At the r2SCAN meta-GGA level, tetragonal Sc3Cu2In [P4/mmm, no. 123] shows a unit cell volume of 113.0 Å³, a number of formula units Z of 1 and a volume per atom of 18.83 Å³.

At the WC level, trigonal InBP2 [P3m1, no. 156] shows a unit cell volume (4 atoms) of 70.84 Å³ and a volume per atom of 17.71 Å³.

At the r2SCAN+rVV10 level, cubic tungsten(VI) chloride [Im-3m, no. 229] shows a conventional cell volume (Z = 2) of 475.4 Å³ and a volume per atom of 33.96 Å³.

According to SevenNet-0 (machine-learned potential), orthorhombic VSn3O8 [Immm, no. 71] has a cell volume V (Z = 2) of 288.0 Å³.